| formula | space group | case | theory | result |
|---|---|---|---|---|
| TaVRu | P4/nmm | - | r2SCAN | interband imaginary permittivity ε″ at 0.5 eV 82; interband imaginary permittivity ε″ at 0.75 eV 53; interband imaginary permittivity ε″ at 1 eV 42; interband imaginary permittivity ε″ at 1.25 eV 38; interband imaginary permittivity ε″ at 1.5 eV 34; interband imaginary permittivity ε″ at 2 eV 33 |
| V$_2$CuGa | Ama2 | - | PBEsol | density of electronic states g(E) within roughly 0.2 eV on either side of the Fermi level 0.943 states/eV per atom |
| RbKMgH$_4$ | I4mm | at 20 GPa | PBEsol+D4 | ε$_s$ 6.2 |
| FeGaTeO$_6$ | P-31c | - | HSE06 | high-frequency dielectric constant ε$_∞$ 4.52; optical index n 2.12; n$_{max}$ − n$_{min}$ 0.041; reflectance in the transparent region below the gap 0.130; electronic contribution to the polarizability 12.3 Å³ per formula unit |
| Ca$_3$PbBr$_8$ | P6$_3$mc | - | r2SCAN+rVV10 | atomic volume 34.2 Å^3/atom |
| Ca$_3$CoIn$_3$Sn$_2$ | P-62m | - | r2SCAN | zz component of the Sn electric-field-gradient tensor in its principal axis system 3.76 ×10²¹ V/m²; EFG asymmetry parameter η at the Sn site 0.02 |
| Mo5Ag3 | Cmm2 | - | PET-OMat-S (machine-learned potential) | atomic volume 16.4 Å^3/atom |
| KAuBr$_2$Cl$_2$ | C2/c | - | r2SCAN+rVV10 | elastic modulus c$_{11}$ 27.8 GPa; elastic modulus c$_{12}$ 11.7 GPa; elastic modulus c$_{13}$ 10.6 GPa; elastic modulus c$_{22}$ 20.8 GPa; elastic modulus c$_{23}$ 17.0 GPa; elastic modulus c$_{33}$ 23.6 GPa |